When Ca<sub>3</sub>AuSn<sub>3</sub> (space group No. 12) is calculated with r²SCAN, the mean Bader basin volume (Ca) is 15.5 Å³, the mean Bader basin volume (Au) is 31.4 Å³ and the mean Bader basin volume (Sn) is 38.4 Å³.
We ran r²SCAN on Zr2Ni2As3 (space group C2/m) and found that its plasma frequency is 2.40 eV, its rms Fermi velocity is 2.90 ×10⁵ m/s, its resistivity times mean free path is 27.0 ×10⁻¹⁶ Ω m², its lowest plasma frequency is 2.16 eV, its highest plasma frequency is 2.54 eV and its resistivity times mean free path along best axis is 25.5 ×10⁻¹⁶ Ω m².
When Mn migration by the vacancy mechanism in tetragonal Mn2B (space group I4/mcm) (path: the easiest) is calculated with r²SCAN on a learned potential's paths, the migration barrier is 1.67 eV.
We ran r²SCAN on Na<sub>3</sub>PdCr<sub>2</sub>S<sub>6</sub> (space group No. 12) and found that its energy above hull is 48 meV/atom, its cohesive energy is 3.72 eV/atom and its density is 3.62 g/cm³.
We ran HSE on Cs<sub>2</sub>RbIrO<sub>6</sub> (space group No. 225) and found that its calculated band gap is 1.56 eV.
When SnHgCu2Te2S2 (space group C2, No. 5) is calculated with r²SCAN+rVV10, the volume is 25.1 Å³ per atom.
When Ba<sub>4</sub>InIrO<sub>8</sub> (space group No. 65) is calculated with r²SCAN, the bulk over shear modulus is 2.15, the longitudinal sound speed is 4.87 km/s, the transverse sound speed is 2.61 km/s, the mean sound speed is 2.91 km/s, the Debye temperature is 342 K and the minimum lattice thermal conductivity is 0.87 W/(m K).
We ran r²SCAN+rVV10 on C<sub>11</sub>H<sub>9</sub>BrCl<sub>2</sub>O<sub>2</sub> (space group No. 2) and found that its energy of formation is -0.20 eV per atom.
When triclinic HfZrO<sub>4</sub>(001) [baddeleyite (001)] grown on orthorhombic ScAlN<sub>2</sub>(010) [wurtzite (10-10)] is calculated with r²SCAN+rVV10 with HSE06 band edges, the valence offset (film less substrate) is -2.02 eV and the conduction offset (film less substrate) is -0.860 eV.
When LaTaGe<sub>3</sub> (space group No. 194) is calculated with r²SCAN, the electrons per atom (filled shells, La 5d) is 2.1, the band centre from the Fermi level (filled shells, La 5d) is -3.51 eV, the electrons per atom (filled shells, La 4f) is 0.2, the band centre from the Fermi level (filled shells, La 4f) is -1.60 eV, the electrons per atom (filled shells, Ta 5d) is 4.2 and the band centre from the Fermi level (filled shells, Ta 5d) is -2.66 eV.
We ran GGA-PBEsol on Cu<sub>2</sub>CdSiSeTe<sub>3</sub> (space group No. 8) (remark: doubtful: the gap is so narrow that the bands may be inverted) and found that its mean electron mass is 0.05 electron masses.
We ran r²SCAN+rVV10 on Rb3CeY2Te6 (space group C2/m) and found that its site moments (Ce) is 1.04 μB.
When SrMnGe<sub>3</sub> (space group No. 194) is calculated with r²SCAN, the magnetisation is 0.31 T and the spin polarisation at Fermi level is 7 %.
We ran rVV10 on Nb<sub>2</sub>SeS<sub>3</sub> (space group No. 164) and found that its elastic constant C33 is 52.27 GPa, its elastic constant C44 is 14.34 GPa, its highest zone-centre vibration of the computed cell is 361.6 cm⁻¹, its energy of mixing from NbSe2 and NbS2 in the P-3m1 structure is -0.753 meV/atom and its Poisson's ratio (Hill average) is 0.235.
When K<sub>2</sub>NaCaI<sub>5</sub> (space group No. 36) is calculated with r²SCAN+rVV10, the nearest neighbours (Na–I) is 2.95 Å, the nearest neighbours (Ca–I) is 3.08 Å and the nearest neighbours (K–I) is 3.43 Å.
We ran PBEsol+DMFT on the (11-20) face of TaVCrC<sub>2</sub> (space group No. 160) (5.9 Å slab) and found that its largest lasting moment of a d shell in the paramagnet is 1.295 μB, its largest instantaneous moment of a d shell is 2.294 μB and its mass enhancement of the quasiparticles is 1.775.
We ran r²SCAN on Ca<sub>3</sub>Ni<sub>7</sub>Pt<sub>2</sub> (space group No. 166) and found that its plasma frequency is 3.16 eV, its rms Fermi velocity is 3.10 ×10⁵ m/s, its resistivity times mean free path is 17.3 ×10⁻¹⁶ Ω m², its lowest plasma frequency is 2.94 eV, its highest plasma frequency is 3.26 eV and its resistivity times mean free path along best axis is 16.0 ×10⁻¹⁶ Ω m².
When Cu<sub>4</sub>Zn (space group No. 87) is calculated with r²SCAN, the energy of formation is -0.06 eV per atom.
When BeCd<sub>2</sub>O<sub>3</sub> (space group No. 44) (-1.6% (001) biaxial strain) is calculated with r²SCAN (remark: without LO-TO splitting), the top optical phonon is 768 cm⁻¹.
When PbGeSi3 (space group C2/m) (on the lattice of SnGeSi3) is calculated with LDA, the density of states within about 0.2 eV of the Fermi level is 0.052 states/eV per atom.
When C22H32N2NiO10 (space group P1) is calculated with r²SCAN+rVV10, the bulk modulus is 19 GPa.
When RbIn<sub>2</sub>AcI<sub>6</sub> (space group No. 146) is calculated with r²SCAN+rVV10, the nearest neighbours (Ac–I) is 3.25 Å, the nearest neighbours (In–I) is 3.42 Å and the nearest neighbours (Rb–I) is 3.56 Å.
When V12MoAu3 (space group Pmmm) is calculated with r²SCAN, the net moment is 0.00 μB per atom.
When Sc2Pt4Si3 (space group Cmce) is calculated with r²SCAN, the electrons per atom (filled shells, Sc 3d) is 1.8, the band centre from the Fermi level (filled shells, Sc 3d) is -2.60 eV, the electrons per atom (filled shells, Pt 5d) is 8.9, the band centre from the Fermi level (filled shells, Pt 5d) is -4.52 eV, the electrons per atom (filled shells, Si 3p) is 3.0 and the band centre from the Fermi level (filled shells, Si 3p) is -4.77 eV.
We ran r²SCAN on LaRu<sub>2</sub>PdGa<sub>4</sub> (space group No. 166) and found that its field gradient Vzz (La) is 1.45 ×10²¹ V/m², its field gradient's asymmetry (La) is 0.00, its quadrupole coupling size (La) is 7.23 MHz, its highest NQR line (La) is 1.55 MHz, its field gradient Vzz (Ru) is 0.59 ×10²¹ V/m² and its field gradient's asymmetry (Ru) is 0.00.
We ran r²SCAN on YAg<sub>2</sub>Zn<sub>10</sub> (space group No. 69) and found that its field gradient Vzz (Y) is 1.76 ×10²¹ V/m², its field gradient's asymmetry (Y) is 0.78, its field gradient Vzz (Ag) is 4.90 ×10²¹ V/m² and its field gradient's asymmetry (Ag) is 0.47.
We ran r²SCAN on Ni<sub>7</sub>Cu<sub>4</sub>Zn (space group No. 2) and found that its resistivity times mean free path along worst axis is 11.5 ×10⁻¹⁶ Ω m² and its spin polarisation of current is 78 %.
When Ni2Pd3 (space group P-3m1) is calculated with r²SCAN, the volume is 13.5 Å³ per atom.
We ran HSE on ThSiC<sub>2</sub> (space group No. 122) and found that its calculated least direct gap is 0.91 eV and its calculated band gap with spin-orbit coupling is 0.87 eV.
We ran r²SCAN on Ca<sub>2</sub>Ir<sub>3</sub>In<sub>9</sub> (space group No. 63) and found that its states at the Fermi level per eV per atom of its element (Ca 3d) is 0.41, its states at the Fermi level per eV per atom of its element (Ir 5d) is 0.45, its states at the Fermi level per eV per atom of its element (In 5s) is 0.047 and its states at the Fermi level per eV per atom of its element (In 5p) is 0.29.
We ran r²SCAN with HSE06 band edges on O vacancy in Rb2Na3ReO6 (space group C2/m) (site 4i at 0.3 0 0.67) (remark: further charges may be stable) and found that its emission width at 300 K (hole capture at charge +1) is 0.61 eV.
When Sr<sub>2</sub>SnS<sub>3</sub> (space group No. 71) is calculated with r²SCAN+SOC, the undoped conductivity over relaxation time (900 K) is 0.0011 ×10¹⁸ per Ω m s.